Simulation summary

Compound & Symmetry & System & Method & Result \\
\hline
triclinic ordered Ga1.5Al0.5O3 & P-1 & O 1s photoelectron line & HSE06 & binding energy from the valence band top 527.24 eV \\
orthorhombic Te2SO7 & Pmn2_1 & S 2p photoelectron line, reference: 2H-TaS2, in space group 194 & r2SCAN & binding energy from the valence band top 166.88 eV; binding energy shift 6.07 eV; initial state part of the shift 4.07 eV; screening part of the shift 2.00 eV \\
monoclinic Sn4(C2O4)(PO4)2 & P2_1/c & O 1s photoelectron line & HSE06 & binding energy from the valence band top 529.39 eV \\
orthorhombic copper metasilicate (CuSiO3) & Pmma & Si 2p photoelectron line, reference: silicon, in space group 227 & r2SCAN & binding energy from the valence band top 101.01 eV; binding energy shift 2.22 eV; initial state part of the shift 0.16 eV; screening part of the shift 2.06 eV \\